Hf2Co17 (space group R-3m) | r²SCAN | field gradient Vzz (Hf) 13.7 ×10²¹ V/m² | field gradient's asymmetry (Hf) 0.00 | quadrupole coupling size (Hf) 1115 MHz | highest NQR line (Hf) 239 MHz
HNiOCl (space group R3m), (010)-oriented surface, t_film = 6.5 Å | HISS (remark: doubtful: it includes the strain energy of another functional's geometry) | surface energy 0.4 J/m²
Ba2HfZrN4 (space group Pmma), (001) surface | RPBE | adsorption energy of C by RPBE 2.73 eV
LuAuSi (space group P-6m2) | HSE06 + SOC | undoped conductivity over relaxation time (300 K) 85 ×10¹⁸ per Ω m s | undoped conductivity over relaxation time (600 K) 87 ×10¹⁸ per Ω m s | undoped conductivity over relaxation time (900 K) 89 ×10¹⁸ per Ω m s
LiBaB9O15 (space group R-3c), geometry: r2SCAN | B3LYP | calculated band gap 7.7 eV
BaV2F12 (space group C2) | HSE06 | electronic permittivity 2.40 | refractive index 1.55 | birefringence 0.004 | reflectance below the gap 0.047 | electronic polarisability 16.0 Å³ per formula unit
AlP1−xAsx (x = 0.631) (space group F-43m), random mixed crystal | r²SCAN | volume 22 Å³ per atom
LiPtPb4 (space group I4/mcm) | r²SCAN | root-mean-square Fermi velocity 7.70 10⁵ m/s | plasma frequency along a 3.84 eV | plasma frequency along b 3.84 eV | plasma frequency along c 5.98 eV
Ru3Rh/amorphous ZrO2 interface | r²SCAN with HSE06 band edges (remark: a learned potential made the glass; doubtful) | hole barrier 3.433 eV
TaW2MoP4 (space group Amm2) | PET-MAD-S 1.6 (machine-learned potential) | shear modulus (Hill average) 123.7 GPa | Young's modulus (Hill average) 310.7 GPa | Poisson's ratio (Hill average) 0.256 | longitudinal speed of sound in a polycrystal 5.914 km/s | transverse speed of sound in a polycrystal 3.388 km/s | elastic Debye temperature 456.4 K
Hf2PtAg3 (space group P4mm) | r²SCAN | electrons per atom (filled shells, Hf 5d) 3.1 | band centre from the Fermi level (filled shells, Hf 5d) -2.80 eV | electrons per atom (filled shells, Pt 5d) 8.9 | band centre from the Fermi level (filled shells, Pt 5d) -3.75 eV | electrons per atom (filled shells, Ag 4d) 9.7 | band centre from the Fermi level (filled shells, Ag 4d) -5.65 eV
ZnSe (space group R3m) | r²SCAN+D3(BJ) | mean electronic relative permittivity 6.319 | long-wavelength refractive index (mean over directions) 2.514; vs measured: ZnSe (cubic, F-43m): electronic permittivity 5.9; ZnSe (phase not stated): refractive index 2.39 (single crystal, at 10600 nm, cubic)